Crystal	Symmetry	Method	Elastic Debye temperature [K]
orthorhombic Ti3HfC3N	#38	PBEsol	786.2
trigonal RbCu3OSe	#156	PBEsol	154.7